DFT results

- LaPd2As2 in P4/nmm, element: La: PBEsol, harmonic upper bound over lower bound of the lowest phononic bandgap from DFT-PBEsol (taken as 1 without a gap) 1, E_ZPE from PBEsol phonons 24.8 meV per atom, PBEsol vibrational entropy S_vib at 298 K 196.0 J/(mol K), harmonic lattice specific heat at 298 K computed with the PBEsol functional 119.5 J/(mol K), average La vibrational frequency (PBEsol) 96 cm-1, DFT-PBEsol per-axis ⟨u²⟩^(1/2) of La at T = 298 K 0.085 Å
- SrMgBiH in P3m1, element: Sr: PBEsol, harmonic upper bound over lower bound of the lowest phononic bandgap from DFT-PBEsol (taken as 1 without a gap) 1.45, E_ZPE from PBEsol phonons 51.0 meV per atom, PBEsol vibrational entropy S_vib at 298 K 137.2 J/(mol K), average Sr vibrational frequency (PBEsol) 86 cm-1, average force constant of the Sr atoms from DFT-PBEsol 45 N/m, DFT-PBEsol per-axis ⟨u²⟩^(1/2) of Sr at T = 0 K 0.0513 Å